First-principles data

r²SCAN run on CaYRh₂Zn (space group Imm2), temp. 300 K finished: cubic force at classical thermal amplitudes (% of harmonic) = 21, percentage contribution of four-phonon processes to the scattering of heat-carrying phonons = 7, percent of lattice heat conduction due to interband phonon tunneling = 3
r2SCAN+rVV10 run on SnAt₂ (space group P6₃mc), 2D sheet, 3-layer stack finished: surface electron affinity χ = 3.88 eV
r2SCAN+rVV10 and r2SCAN run on InAsSe₃ (space group Cmc2₁) finished: mean polar LO phonon energy = 22 meV
r²SCAN run on ScPdAs (space group Pnma) finished: modulus of rigidity = 60 GPa, E-modulus = 156 GPa
r²SCAN run on WTc₄Si₃ (space group I4/mcm) finished: mass density = 10.13 g/cc, energy relative to competing phases = 46 meV per atom, E_coh = 6.25 eV atom⁻¹, DOS at E_F = 0.79 per eV per atom
r2SCAN with spin–orbit coupling run on CuAlSeS (space group I212121), holes finished: Seebeck coefficient α for a doping density of 1e+18/cm³ at 900 K = 807 μV K⁻¹, Seebeck coefficient α for a doping density of 1e+19/cm³ at 900 K = 609 μV K⁻¹, Seebeck coefficient α for a doping density of 1e+20/cm³ at 900 K = 412 μV K⁻¹, Seebeck coefficient α for a doping density of 1e+21/cm³ at 900 K = 225 μV K⁻¹
r2SCAN+rVV10 run on Pm3̄m PdCu₃(111)/P3̄m1 Ni₂In₃(101̄0) finished: work of separation = 2.91 J m-2, shortest nearest-neighbour distance across the interface = 2.41 angstrom, Φ(PdCu₃) − Φ(Ni₂In₃) = 0.63 eV
r²SCAN run on (0 1 0)-oriented monoclinic AlNbO₄ surface (space group C2/m), outermost layer AlNbO₄, subsurface AlNbO₄ finished: occupied surface-state level above the bulk VBM = 0.47 eV, unoccupied surface-state position below the conduction band edge = 0.13 eV, mean in-plane tensile surface stress = 1.6 N/m